Computed values

1. Au$_{3}$NbTe$_{4}$ (space group #215): r2SCAN and r2SCAN+rVV10 (remark: signs depend on the cell's orientation) Pockels coefficient r$_{41}$ -1.26 pm/V
2. BaSn$_{2}$O$_{3}$ (space group #5): r2SCAN (remark: signs depend on the cell's orientation) Pockels coefficient r$_{52}$ 0.73 pm/V, Pockels coefficient r$_{43}$ 0.00 pm/V
3. Sr$_{4}$BiPO (space group #107): r2SCAN and r2SCAN+rVV10 (remark: signs depend on the cell's orientation) Pockels coefficient r$_{13}$ 2.02 pm/V, Pockels coefficient r$_{33}$ -1.27 pm/V, Pockels coefficient r$_{51}$ 1.26 pm/V